First-principles data

Calculations on triclinic C9H25NOPbSi2 (P-1, No. 2) with r²SCAN+rVV10 yield a bulk elastic modulus of 9 GPa.
Calculations on MgBeGe$_{2}$As$_{4}$ (I$\bar{4}$, No. 82) with HSE06 hybrid DFT yield a computed direct band gap of 1.51 eV and a computed band-gap energy (incl. SOC) of 1.16 eV.
With r²SCAN+rVV10, we obtain for Cs$_{2}$Lu$_{4}$MgTe$_{8}$ (Pmma, No. 51) a mass density of 6.53 g cm⁻³, a ΔE vs. competing phases of 38 meV/atom and a cohesive energy of 4.26 eV/atom.
With r2SCAN meta-GGA, we obtain for the (101) surface plane of Y$_{2}$ScAlO$_{6}$ (P4$_{2}$, No. 77) (remark: perhaps lowered by a distortion) a surface energy of 1.40 J m⁻².
With DFT-LDA, we obtain for Ti$_{3}$NbSi$_{2}$ (Fmm2, No. 42) a DOS within ~0.4 eV of E$_{F}$ of 0.623 states/eV per atom.
Calculations on Zn2CdTeO6 (R3) with r²SCAN+D4 yield an average electron effective mass of 0.25 m_e.
Calculations on Ni5RuPt4 (P4/mmm) with r2SCAN meta-GGA yield a volume-normalised absorption cross-section of a small spherical particle in water over 400–700 nm of 11 μm²/μm³ and a volume-normalised absorption cross-section of a small spherical particle in water over 700–1350 nm of 2.4 μm²/μm³.
With r²SCAN+rVV10 shifted to the HSE06 gap, we obtain for C20H24N2O6S2 (P-1) a refractive index in the long-wavelength limit of 1.73, an ε$_{∞}$ of 2.98, a refractive index at a wavelength of 589 nm of 1.76, a long-wavelength Δn of 0.212, a Δn at 589 nm of 0.239 and an Abbe value of 30.
Calculations on P63/mmc Pr(0001) on P63/mmc Sm(0001) with r²SCAN+rVV10 yield a work per unit area to separate the interface into two free surfaces of 2.16 J m⁻², a smallest cross-interface atomic separation of 3.61 Å and a ΔΦ (Pr relative to Sm) of 0.05 eV.
Calculations on FeP$_{4}$ (C2/c, No. 15) with r2SCAN meta-GGA yield a first-neighbor distance r(Fe–P) of 2.18 Å and a nearest-neighbour spacing d(P–P) of 2.18 Å.
With r2SCAN meta-GGA, we obtain for SbO2F (C2/c) a root-mean-square displacement of Sb along one axis at 0 K of 0.029 Å, a root-mean-square displacement of O along one axis at 0 K of 0.057 Å and a root-mean-square displacement of F along one axis at 0 K of 0.059 Å.
Calculations on Zr$_{2}$TiSnS$_{6}$Se$_{2}$ (Cm, No. 8) with DFT-LDA yield a DOS within ~0.4 eV of E$_{F}$ of 0.185 states/eV per atom.
With DFT (PBEsol), we obtain for HfScB$_{4}$ (P6/mmm, No. 191) (2 + 2 superlattice) a ρ$_{ph}$(300 K) in the ab plane of 9.504 micro-ohm cm, a c-axis electron-phonon resistivity at 300 K of 16.45 micro-ohm cm and an electron mean free path at 300 K of 16.21 nm.
With r²SCAN+rVV10, we obtain for BaNi (P6$_{3}$/mmc, No. 194) a Ba-5d N(E$_{F}$) per eV per Ba atom of 0.69 and a Ni-3d N(E$_{F}$) per eV per Ni atom of 0.36.
With DFT (PBEsol), we obtain for Co$_{3}$Pd$_{2}$Pt$_{3}$ (P3m1, No. 156) a V/N of 13.5 Å³ per atom.
Calculations on MgMn$_{6}$P$_{4}$ (P$\bar{6}$m2, No. 187) with r2SCAN meta-GGA yield a Mn-3d N(E$_{F}$) per eV per Mn atom of 0.57 and a P-3p N(E$_{F}$) per eV per P atom of 0.16.
Calculations on Ag$_{6}$GeO$_{4}$(SO$_{4}$) (I4$_{1}$/amd, No. 141) with r²SCAN + spin-orbit coupling (remark: The undoped crystal's own electrons and holes change the coefficient by 10 μV/K or more up to 10²⁰ per cm³ at 300 K, up to 10²⁰ at 600 K and up to 10²¹ at 900 K, and the second set's often at heavier doping and lower temperature too. Those values, of which some even have their sign reversed, hang on the gap, and on giving electrons and holes the same relaxation time. r2SCAN can close a real gap. HSE06 gives these bands a gap of 0.78 eV) yield a Seebeck coefficient at zero doping and T = 300 K of -46 μV K⁻¹, a Seebeck coefficient at zero doping and T = 600 K of -57 μV K⁻¹ and a Seebeck coefficient at zero doping and T = 900 K of -79 μV K⁻¹.
With r2SCAN meta-GGA, we obtain for Ba$_{3}$Cr$_{2}$S$_{6}$ (R$\bar{3}$c, No. 167) (at 600 K) a frequency at which the normalised accumulated lattice thermal conductivity for 100 nm crystallites reaches 50% of 53 cm⁻¹ and a frequency at which the normalised accumulated lattice thermal conductivity for 100 nm crystallites reaches 90% of 201 cm⁻¹.
With r2SCAN meta-GGA, we obtain for ScAg5 (P-62m) a net magnetization of 0.00 μB/atom.
Calculations on zinc-blende BeS (F-43m) (temperature: 300, grain: 20) with Boltzmann equation in the hybrid HSE06 yield an average lattice thermal conductivity at 300 K from the Boltzmann transport equation (HSE06) of 168.75 W/m·K, a smallest principal value of the HSE06 BTE lattice thermal conductivity tensor at 300 K of 168.75 W/m·K, a lattice thermal conductivity anisotropy ratio κ$_{max}$/κ$_{min}$ at 300 K (BTE, HSE06) of 1.00, an avg. phonon linewidth/frequency (300 K, BTE, HSE06) of 0.30 %, a coherence fraction κ$_{C}$/κ$_{L}$ at 300 K (HSE06, BTE) of 0.48 % and an orientation-averaged phonon thermal conductivity at 300 K for a crystallite size of 20 nm, calculated with the HSE06 hybrid functional of 21.8 W/m·K.
With r2SCAN meta-GGA, we obtain for Mg$_{2}$ZnN$_{2}$ (I4/mmm, No. 139) (at 300 K) a frequency at which the normalised accumulated lattice thermal conductivity for 100 nm crystallites reaches 50% of 155 cm⁻¹ and a frequency at which the normalised accumulated lattice thermal conductivity for 100 nm crystallites reaches 90% of 368 cm⁻¹.
With GW (G0W0@r²SCAN), we obtain for Mg$_{4}$ZnS$_{5}$ (P2$_{1}$, No. 4) (start: r²SCAN) a computed electronic band gap of 5.19 eV.
Calculations on RbTlZrS3 (P21/m) with r²SCAN+rVV10 yield a monolayer electron affinity of 3.27 eV, a layer thickness d (between outermost atomic centres) of 9.94 Å, a layer strain upon isolation from the bulk of 0.0 %, a repeat distance per layer in the bulk of 10.18 Å and a closest atomic contact between neighboring layers of 3.57 Å.
With r2SCAN meta-GGA, we obtain for Zr$_{2}$Ni$_{6}$Cu (C2/m, No. 12) a magnitude of the Cu quadrupole coupling constant of 22.5 MHz and a highest Cu NQR frequency of 12.9 MHz.